First-principles data

Q: What does r²SCAN give for La3RhGe2 (Pnma)?
A: The electron occupation of the 5d subshell per lanthanum atom is 2.0, the barycentre of the filled part of the La 5d band referenced to the Fermi energy is -2.00 eV, the electron occupation of the 4f subshell per lanthanum atom is 0.2, the barycentre of the filled part of the La 4f band referenced to the Fermi energy is -1.52 eV, the electron occupation of the 4d subshell per rhodium atom is 8.3 and the barycentre of the filled part of the Rh 4d band referenced to the Fermi energy is -2.55 eV.

Task: estimate the r²SCAN result for BaNiSe₂ (P4/nmm, No. 129).
Answer: Curie–Weiss θ -276 K

Task: estimate the r²SCAN result for La₃Pd₄Si₂ (C2/m, No. 12).
Answer: nearest-neighbour Pd–Si distance 2.43 Å and nearest-neighbour La–Pd distance 3.01 Å

Task: estimate the PBEsol result for In₇NAs₆ (R3m, No. 160).
Answer: wavenumber of the lowest-lying optical phonon at the Brillouin zone centre (negative if imaginary) 23.78 1/cm

Q: What does r²SCAN give for TiSnF6 (Fm-3m) (remark: has imaginary modes)?
A: The ion-clamped dielectric constant is 2.66, the n is 1.63, the optical birefringence is 0.000, the sub-gap reflectivity R is 0.058, the electronic polarizability volume is 13.2 Å³ per formula unit and the max. polar LO freq. is 662 1/cm.

Task: estimate the r2SCAN with HSE06 band edges result for F on S's site in Ag2Ga2Se3S (C2).
Answer: PL band width W(300 K) for hole capture by the -1 state 0.30 eV

Task: estimate the r²SCAN result for Hg (Cmmm).
Answer: rigidity modulus 4.2 GPa, E 11.9 GPa, ν 0.43, D_calc 12.6 g/cm³, bulk modulus B 29.3 GPa and universal anisotropy 14
Experimentally, Hg (rhombohedral A10, R-3m) has a density of 14.193 g/cm³ (234 K). Experimentally, Hg (solid, R-3m) has a Young's modulus of 27.4 GPa (83 K), a Poisson's ratio of 0.364 (83 K) and a bulk modulus of 38.2 GPa (isothermal).

Q: What does r²SCAN give for a statistically disordered mixed crystal of W₁.₅Ni₀.₅B (I4/mcm, No. 140) (remark: The cell didn't keep the structure that is given, since the atoms of one kind of site moved 0.15 Å together, so its values are those of a distorted form)?
A: The ΔEf is -0.17 eV atom⁻¹.